Calculated properties

formula	symmetry	functional	result
Y2NH3	I-42d, #122	r²SCAN	unit-cell volume (Z = 4) 308.2 Å³; volume per atom 12.84 Å³
In2Al5N4As3	R3m, #160	LDA	unit-cell volume (hexagonal axes, 42 atoms) 640.6 Å³
Ni12In3Sn	P4/mmm	r²SCAN	unit-cell volume 202.0 Å³; number of formula units Z 1
Zr4S5Se3	Cm, #8	PBE	unit-cell volume 593.8 Å³; number of formula units Z 2
Ti2SbP	P63/mmc, #194	optB86b-vdW	unit-cell volume 142.9 Å³; number of formula units Z 2; volume per atom 17.86 Å³
SnBi2Se2S	Imm2	PBE	unit-cell volume 329.4 Å³; number of formula units Z 2
Pb4GeSn3	Cm, #8	r²SCAN	unit-cell volume 589.6 Å³; number of formula units Z 2; volume per atom 36.85 Å³
Zr3GeO8	P4/mmm, #123	r²SCAN	unit-cell volume (12 atoms) 126.8 Å³